DFT results

Within r2SCAN, ZnWTi2 (No. 123) is found to have a hull distance of 20 meV per atom, a cohesive energy Ec of 4.84 eV/atom, a total density of states (TDOS) at EF of 0.83 per eV per atom, a band-structure Sommerfeld coefficient γ_band of 7.80 mJ/(mol K²), a crystallographic density Dx of 9.08 g/cm3 and a formation energy per atom including spin-orbit coupling of -0.132 eV/atom. Within r2SCAN, CuPdY (No. 12) is found to have a hull distance of 42 meV per atom, a cohesive energy Ec of 4.63 eV/atom, a total density of states (TDOS) at EF of 0.46 per eV per atom, a band-structure Sommerfeld coefficient γ_band of 3.24 mJ/(mol K²) and a crystallographic density Dx of 7.69 g/cm3. Pd5Mn2Sb (No. 55) was studied in r2SCAN, where its hull distance equals 18 meV per atom, its cohesive energy Ec equals 4.16 eV/atom, its total density of states (TDOS) at EF equals 0.40 per eV per atom, its band-structure Sommerfeld coefficient γ_band equals 7.44 mJ/(mol K²), its crystallographic density Dx equals 10.05 g/cm3 and its formation energy per atom including spin-orbit coupling equals -0.470 eV/atom. Sn3Se4 (C2/m) was studied in r²SCAN+rVV10, where its hull distance equals 67 meV per atom, its cohesive energy Ec equals 3.43 eV/atom, its total density of states (TDOS) at EF equals 0.37 per eV per atom, its band-structure Sommerfeld coefficient γ_band equals 6.09 mJ/(mol K²), its crystallographic density Dx equals 5.80 g/cm3 and its formation energy per atom including spin-orbit coupling equals -0.389 eV/atom. Ir2CoCr (No. 59) was studied in r2SCAN, where its hull distance equals 51 meV per atom, its cohesive energy Ec equals 5.75 eV/atom, its total density of states (TDOS) at EF equals 0.55 per eV per atom, its band-structure Sommerfeld coefficient γ_band equals 5.20 mJ/(mol K²), its crystallographic density Dx equals 15.8 g/cm3 and its formation energy per atom including spin-orbit coupling equals -0.137 eV/atom. La3Pd2Sn2 (Pbcm) was studied in r2SCAN, where its hull distance equals 9 meV per atom, its cohesive energy Ec equals 4.73 eV/atom, its total density of states (TDOS) at EF equals 0.47 per eV per atom, its band-structure Sommerfeld coefficient γ_band equals 7.77 mJ/(mol K²), its crystallographic density Dx equals 7.74 g/cm3 and its formation energy per atom including spin-orbit coupling equals -0.943 eV/atom. Mn5Si (No. 65) was studied in r2SCAN, where its hull distance equals 44 meV per atom, its cohesive energy Ec equals 3.61 eV/atom, its total density of states (TDOS) at EF equals 0.51 per eV per atom, its band-structure Sommerfeld coefficient γ_band equals 7.20 mJ/(mol K²) and its crystallographic density Dx equals 6.35 g/cm3. ZnIr2Rh (No. 12) was studied in r2SCAN, where its hull distance equals 83 meV per atom, its cohesive energy Ec equals 5.43 eV/atom, its total density of states (TDOS) at EF equals 0.91 per eV per atom, its band-structure Sommerfeld coefficient γ_band equals 8.56 mJ/(mol K²), its crystallographic density Dx equals 16.51 g/cm3 and its formation energy per atom including spin-orbit coupling equals -0.142 eV/atom. Within r²SCAN+rVV10, Sn2PbAs2 (No. 166) is found to have a hull distance of 0.0 meV per atom, a cohesive energy Ec of 3.34 eV/atom, a total density of states (TDOS) at EF of 0.26 per eV per atom, a band-structure Sommerfeld coefficient γ_band of 3.05 mJ/(mol K²), a crystallographic density Dx of 7.51 g/cm3 and a formation energy per atom including spin-orbit coupling of -0.082 eV/atom. Within r2SCAN, MgScLa2 (No. 123) is found to have a hull distance of 68 meV per atom, a cohesive energy Ec of 3.40 eV/atom, a total density of states (TDOS) at EF of 1.15 per eV per atom, a band-structure Sommerfeld coefficient γ_band of 10.88 mJ/(mol K²) and a crystallographic density Dx of 4.64 g/cm3. Within r2SCAN, GaAu3Mn (No. 63) is found to have a hull distance of 56 meV per atom, a cohesive energy Ec of 3.48 eV/atom, a total density of states (TDOS) at EF of 0.23 per eV per atom, a band-structure Sommerfeld coefficient γ_band of 2.70 mJ/(mol K²), a crystallographic density Dx of 14.23 g/cm3 and a formation energy per atom including spin-orbit coupling of -0.224 eV/atom. Within r2SCAN, Ru6AlSi5 (Immm) is found to have a hull distance of 0.0 meV per atom, a cohesive energy Ec of 6.10 eV/atom, a total density of states (TDOS) at EF of 0.16 per eV per atom, a band-structure Sommerfeld coefficient γ_band of 4.4 mJ/(mol K²) and a crystallographic density Dx of 8.61 g/cm3. PtYAsO (No. 129) was studied in r2SCAN, where its hull distance equals 190 meV per atom, its cohesive energy Ec equals 5.83 eV/atom, its total density of states (TDOS) at EF equals 0.37 per eV per atom, its band-structure Sommerfeld coefficient γ_band equals 3.52 mJ/(mol K²), its crystallographic density Dx equals 9.22 g/cm3 and its formation energy per atom including spin-orbit coupling equals -1.939 eV/atom. Within r2SCAN, PdFeV2 (No. 123) is found to have a hull distance of 135 meV per atom, a cohesive energy Ec of 4.58 eV/atom, a total density of states (TDOS) at EF of 0.76 per eV per atom, a band-structure Sommerfeld coefficient γ_band of 7.12 mJ/(mol K²) and a crystallographic density Dx of 8.51 g/cm3. Within r2SCAN, Ti2Pd9Pt (P4/mmm) is found to have a hull distance of 48 meV per atom, a cohesive energy Ec of 4.80 eV/atom, a total density of states (TDOS) at EF of 0.70 per eV per atom, a band-structure Sommerfeld coefficient γ_band of 19.7 mJ/(mol K²), a crystallographic density Dx of 11.62 g/cm3 and a formation energy per atom including spin-orbit coupling of -0.471 eV/atom. Within r2SCAN, Sn2ZnBa8 (No. 12) is found to have a hull distance of 42 meV per atom, a cohesive energy Ec of 2.63 eV/atom, a total density of states (TDOS) at EF of 0.37 per eV per atom, a band-structure Sommerfeld coefficient γ_band of 9.6 mJ/(mol K²), a crystallographic density Dx of 4.60 g/cm3 and a formation energy per atom including spin-orbit coupling of -0.419 eV/atom.